Computed values

Compound	Symmetry	Case	Method	Remark	Result
AgInCr4Se8	F-43m	-	r2SCAN meta-GGA	-	bulk modulus 72 GPa
Ba3CaBi2O9	Immm, orthorhombic	-	r2SCAN meta-GGA	-	electrons per atom (filled shells, O 2p) 5.2; band centre from the valence band top (filled shells, O 2p) -1.53 eV
CaPuO2(SeO3)2	P-1	-	r2SCAN meta-GGA	-	net moment 0.17 μB per atom
cubic AlP(100) deposited on orthorhombic TaVO5(100)	-	-	r²SCAN+rVV10	-	shortest distance across 1.77 Å
Nd3Os4Ge13	Pm-3n, cubic	-	r2SCAN meta-GGA	-	states at the Fermi level per eV per atom of its element (Nd 5d) 0.35; states at the Fermi level per eV per atom of its element (Os 5d) 0.63; states at the Fermi level per eV per atom of its element (Ge 4s) 0.035; states at the Fermi level per eV per atom of its element (Ge 4p) 0.30
lithium metagermanate	Cmc21, orthorhombic	-	r2SCAN meta-GGA	-	isotropic shear modulus 44.9 GPa; isotropic Young's modulus 112 GPa; isotropic Poisson's ratio 0.252; elastic constant C11 135 GPa; elastic constant C12 46.7 GPa; elastic constant C13 48.8 GPa
Ag2InGaTe4	I-4	In on Ga's site, in the growth that favours it most	r²SCAN+rVV10 with HSE06 band edges	-	formation energy with Fermi level at valence band top (charge 0) 0.04 eV
Fe4Si	I4/m, tetragonal	-	r2SCAN meta-GGA	-	plasma frequency 5.90 eV; rms Fermi velocity 5.95 ×10⁵ m/s; resistivity times mean free path 10.3 ×10⁻¹⁶ Ω m²; lowest plasma frequency 5.87 eV; highest plasma frequency 5.97 eV; resistivity times mean free path along best axis 9.83 ×10⁻¹⁶ Ω m²
calcium sulfoaluminate	I-4, tetragonal	-	r2SCAN meta-GGA	-	largest Pockels coefficient 0.96 pm/V; largest n3r 3.72 pm/V; largest n3r over the permittivity along the field 0.50 pm/V
K3Tb2DyO6	C2/m, monoclinic	-	r2SCAN meta-GGA	-	hole mass (along a) 1.6 m_e; hole mass (along b) 1.6 m_e; hole mass (normal to the ab plane) 7.2 m_e
Ca10(AsO4)6Se	P-3, trigonal	-	r2SCAN meta-GGA	without LO-TO splitting	top optical phonon 896 cm⁻¹
V6RuPd	Pm-3, cubic	-	DFT (PBEsol)	-	bulk modulus 230 GPa